Within r2SCAN+U, tetragonal V2CoK2O7 (P-42_1m) is found to have a C11 of 80.1 GPa, a C12 of 39.7 GPa, a C13 of 27.3 GPa, a C33 of 47.3 GPa, a C44 of 16.5 GPa and a C66 of 25.7 GPa. Within r2SCAN meta-GGA, Sc6Fe2Au (Immm) is found to have a C44 of 30.9 GPa, a C55 of 39.9 GPa and a C66 of 41.8 GPa. orthorhombic Sn6Zn3Ca2 (Cmcm) was studied in r2SCAN meta-GGA, where its C11 equals 108 GPa, its C12 equals 33.9 GPa, its C13 equals 21.7 GPa, its C22 equals 72.5 GPa, its C23 equals 36.2 GPa and its C33 equals 100 GPa. WPd2Pt3 (Cmmm) was studied in r2SCAN meta-GGA, where its C44 equals 111 GPa, its C55 equals 129 GPa and its C66 equals 122 GPa. C18H8N4Se2Te2 (P-1) was studied in r2SCAN+rVV10, where its C24 equals -4.1 GPa, its C25 equals 6.5 GPa, its C26 equals 0.5 GPa, its C34 equals -1.7 GPa, its C35 equals 6.0 GPa and its C36 equals 0.4 GPa. cubic antiperovskite Rb3OBr was studied in r2SCAN+rVV10, where its C11 equals 48.4 GPa, its C12 equals 7.4 GPa and its C44 equals 8.5 GPa. TiPdAuAl (F-43m) was studied in r2SCAN meta-GGA, where its C11 equals 172 GPa, its C12 equals 161 GPa and its C44 equals 64.5 GPa. Within r2SCAN meta-GGA, monoclinic Sn2CuCa8 (C2/m) is found to have a C46 of 2.1 GPa.